DFT results

crystal  space group  method  remark  bulk over shear modulus  longitudinal sound speed [km/s]  transverse sound speed [km/s]  mean sound speed [km/s]  Debye temperature [K]  minimum lattice thermal conductivity [W/(m K)]
Ba2AgZn4In3  P-4m2  r²SCAN  metallic, and in good metals electrons carry most of the heat  2.37  3.34  1.73  1.94  198  0.44
Cs1 O6 Se2 Tl3  P-3, #147  r²SCAN  -  4.16  2.36  1.01  1.14  122  0.31
K1 Na1 O4 S1  P3m1, #156  r²SCAN  -  1.93  5.01  2.77  3.09  383  1.0
S8 Ti4 V1  R-3m, #166  r²SCAN  metallic, and in good metals electrons carry most of the heat  1.32  6.00  3.68  4.06  459  1.1
Co1 H10 N4 O8 S2  P-1, #2  r2SCAN+U+rVV10  -  2.19  5.56  2.96  3.31  485  1.5
Mn2 O9 Sr3 Ti1  P-3m1, #164  r2SCAN+U  -  1.49  8.02  4.78  5.29  702  1.9
TaPd5Au2  I4/mmm  r²SCAN  metallic, and in good metals electrons carry most of the heat  3.24  4.23  1.98  2.23  264  0.72
ZrNbMn4  R3m  r²SCAN  metallic, and in good metals electrons carry most of the heat  0.97  5.39  3.55  3.88  461  1.1
Ga2 Mg1 Ru1 Sr1  P4/mmm, #123  r²SCAN  metallic, and in good metals electrons carry most of the heat  2.52  4.60  2.34  2.63  276  0.64
Ag7 Al5 Ba1  Imm2, #44  r²SCAN  metallic, and in good metals electrons carry most of the heat  2.81  4.12  2.02  2.27  255  0.64
Ag1 N1 Rh1 Sr2  P4/mmm, #123  r²SCAN  metallic, and in good metals electrons carry most of the heat  1.93  4.41  2.44  2.72  288  0.65
La6Ge2AsS3  C2/m  r2SCAN+rVV10  metallic, and in good metals electrons carry most of the heat  1.68  4.74  2.73  3.03  297  0.62
La1 Ni2 Si3  I4/mmm, #139  r²SCAN  metallic, and in good metals electrons carry most of the heat  1.77  6.09  3.45  3.84  451  1.1
Er1 O4 Ta1  P2/c, #13  r²SCAN  -  2.07  5.30  2.87  3.20  417  1.2
Ca2 S4 Si1  Ama2, #40  r²SCAN  -  1.98  5.33  2.93  3.27  344  0.78
Ta1 Zn8 Zr3  R3m, #160  r²SCAN  metallic, and in good metals electrons carry most of the heat  1.60  5.22  3.05  3.38  399  0.99
CrPd4  I4/m  r²SCAN  metallic, and in good metals electrons carry most of the heat  2.84  4.84  2.37  2.66  323  0.88
K5V3O10  P41212  r²SCAN  -  2.00  4.49  2.46  2.74  316  0.78
ilmenite-type ZnGeO3  -  r²SCAN  -  3.12  6.67  3.16  3.56  494  1.6
S3 Se1 Ta2  P-6m2, #187  r2SCAN+rVV10  metallic, and in good metals electrons carry most of the heat  1.77  3.57  2.03  2.25  246  0.57
HfTiSbP  P-6m2  r²SCAN  metallic, and in good metals electrons carry most of the heat  1.60  5.26  3.07  3.40  378  0.88
Ge2 S3 Sn1 Y6  C2/m, #12  r²SCAN  metallic, and in good metals electrons carry most of the heat  1.69  5.00  2.88  3.20  328  0.71
Zr2Te4O11Cl2  P-1  r2SCAN+rVV10  -  1.41  3.97  2.40  2.65  308  0.74
PN2H  P212121  r²SCAN  -  1.08  7.64  4.92  5.40  754  2.1